1. ordered Cs₀.₅K₀.₅TlBr₂ (No. 10): r²SCAN+rVV10 shifted to the HSE06 gap onset of direct absorption at 1 per μm 4.36 eV, computed onset above band gap 0.58 eV, onset of direct absorption at 10 per μm 4.94 eV, direct absorption at 589 nm 0.00 per μm, efficiency of an ideal solar cell 0.5 μm thick by direct absorption 0.0 %